DFT results

Formula; Symmetry; Case; Method; Remark; Result
KBa2O6I; R-3; ε_[11-20] = +1.6%, uniaxial; HSE06+BSE; doubtful: the cells may differ in a second way, such as a distortion that only some of them made, so their differences needn't come from the stated change; binding energy E_bind of the lowest momentum-direct exciton 1.523 eV
Y2FeCo3Si4; P-4m2; -; r²SCAN; metallic, and in good metals electrons carry most of the heat; "B/G ratio 1.44; longitudinal acoustic velocity 7.08 km s⁻¹; transverse sound velocity 4.25 km s⁻¹; average sound speed v_avg 4.70 km s⁻¹; characteristic Debye temperature Θ 574 K; minimum lattice thermal conductivity κ_min 1.5 W/(m K)"
Sr2YbRuO6; P2_1/c; -; r2SCAN shifted to the HSE06 gap; -; "principal refractive index at 589 nm (axis inclined 53° to c) 2.34; index of refraction at 589 nm along a principal axis tilted 18° from a 2.36; b-axis refractive index at 589 nm 2.37"
LiCu2TaSe4; P-42m; -; r2SCAN+rVV10; -; energy spacing of the two uppermost valence bands 0.28 eV
CaRhO3; Cmcm; -; PBEsol+DMFT; -; "largest paramagnetic-state d-shell local moment at long times 0.514 μ_B; largest instantaneous d-shell magnetic moment 1.390 μ_B; mass enhancement factor 1.636"
CsBiBe2Cl8; R-3; -; r2SCAN shifted to the HSE06 gap+SOC; -; "n(0) 1.90; electronic part of the relative permittivity (εel) 3.61; optical constant n at 589 nm 1.97; double refraction at long wavelengths 0.018; birefringence Δn at 589 nm 0.026; Abbe number (νd) 15"
LaNiZnSn2; P4/nmm; -; r²SCAN; -; average interband contribution to Im(ε) in the 800–2500 nm range 27
Hf4NbC5; R-3m; (10-11) surface, terminated by Hf over C, Hf, C and Hf; r²SCAN; -; E_vac − EF 4.08 eV
Ba3Bi2RuO9; P-1; -; r²SCAN; -; Ru-site μ_spin magnitude (incl. SOC) 1.61 μ_B
Sr5SeS4; C2/m; Se vacancy, in the growth that favours it most; r2SCAN+rVV10 with HSE06 band edges; further charges may be stable; ΔHf (EF = E_VBM + Eg/2) -0.71 eV
Sc3SeS; P2/m; -; SevenNet-0 (machine-learned potential); -; min. optical phonon freq. at Γ (imag. as negative) 66.76 cm-1
ordered Ca2AsCl0.5I0.5; R-3m; -; r2SCAN+D3(BJ)-ATM; without LO-TO splitting; ω_max(Γ) 244 cm-1
ZrNbTiN3; P6_322; -; GGA-PBEsol; -; room-temperature resistivity 34.4 μΩ cm
EuPd2Si2; I4/mmm; (101) surface, terminated by half a plane of Eu over Pd; r²SCAN; -; surface energy 1.30 J/m²
ScHf4P5; R-3m; -; r²SCAN; -; "electric field gradient Vzz at Sc 0.40 ×10²¹ V/m²; EFG asymmetry parameter η at the Sc site 0.00; Sc quadrupolar coupling constant CQ (absolute value) 2.13 MHz; highest zero-field quadrupole resonance frequency of the Sc nuclei 0.457 MHz"
Ba2HgO2Cl2; C2/m; -; GGA-PBEsol; -; theoretical minimum direct band gap 3.982 eV
Ba3Lu4O9; R32; -; r²SCAN; -; "mean Ba Bader volume 24.9 Å^3; mean Lu Bader volume 12.1 Å^3; mean O Bader volume 15.1 Å^3"
ordered Ca3Al1.5Ga0.5As4; P1; -; r²SCAN; -; "mean clamped-ion dielectric constant 8.753; long-wavelength index of refraction (isotropic average) 2.959"
In (001) contact to monolayer ZrSe3; -; -; r2SCAN+rVV10 with HSE06 band edges; "the sheet didn't stay whole; this method failed a lab check: a barrier's change between two contacts, against spectra"; "electron barrier height 0.496 eV; hole barrier height 0.728 eV"
amorphous Hf55Mg40La5 oxide; -; -; r2SCAN+rVV10; a learned potential made the glass; "Cahill minimum lattice thermal conductivity at room temperature 0.95 W/(m K); Cahill-Pohl lower limit to the thermal conductivity at high T 1.1 W/(m K); speed of sound (longitudinal) 4.97 km s⁻¹; transverse elastic wave velocity 2.61 km s⁻¹"
EuMn2O5; Pbam; -; r2SCAN+U; -; magnetization M 1.62 μ_B/atom
Zn5HgS6; P1; -; r2SCAN+D3(BJ); doubtful: the cell and its end members may not have kept one structure; energy of mixing ΔE_mix (reference states: HgS and ZnS, both in space group P3221) 29.73 meV atom⁻¹
CrP; Cmcm; -; GGA-PBEsol; -; min. optical phonon freq. at Γ (imag. as negative) 145.7 cm-1
LiMn2O4; P2_13; element: Li; r2SCAN+U; -; "average lithium binding energy 4.85 eV; average potential vs. Li metal for complete Li removal 4.85 V; volume expansion on Li insertion, relative to the empty host 5.2 %; ΔE vs. competing phases (all Li extracted) 231 meV atom⁻¹"
PbCuF4; I4/mcm; -; r²SCAN; -; "E_hull 2 meV atom⁻¹; atomisation energy per atom 3.91 eV atom⁻¹; density ρ 6.53 g/cc; formation enthalpy with spin-orbit coupling -2.141 eV atom⁻¹"
MgZn2BeO4; I-42m; T/K = 300; r²SCAN; -; "ω at 50% κph accumulation 85 cm-1; ω at 90% κph accumulation 228 cm-1"
LiAgZrSe3; P2_1/m; -; r²SCAN; -; CBM effective mass 1.30 m₀
Ac4AuS7; C2/m; -; r2SCAN+rVV10; -; "bare conduction-electron plasma energy Ep 2.15 eV; lowest of the three principal unscreened plasma energies 0.03 eV; lowest plasmon frequency 1.40 eV; interband threshold energy Eib 2.24 eV; width of the transparency window above the plasmon 0.84 eV; solar absorptivity of the opaque material 74 %"
Fe2MnSi; P4/mmm; -; r²SCAN; -; "electric field gradient Vzz at Si 0.98 ×10²¹ V/m²; EFG asymmetry parameter η at the Si site 0.00"
CaY2SnN; P4/mmm; -; r²SCAN; -; "G 62.9 GPa; E 151 GPa; Poisson's ratio (μ) 0.20; density ρ 5.24 g/cc; inverse volume compressibility 83.0 GPa; universal anisotropy index A^U 0.05"
SrO3; Aea2; -; r²SCAN; signs depend on the cell's orientation; "piezoelectric stress coefficient e15 0.42 C/m²; piezoelectric stress coefficient e24 0.29 C/m²; piezoelectric stress coefficient e31 0.24 C/m²; piezoelectric stress coefficient e32 0.48 C/m²; piezoelectric stress coefficient e33 -0.73 C/m²"
P6_3/mmc Ti (10-10)/P3_121 Te (10-10) interface; -; -; r2SCAN+rVV10; -; "d_min (film–substrate) 2.65 angstrom; dipole-induced potential shift at the interface -0.67 eV"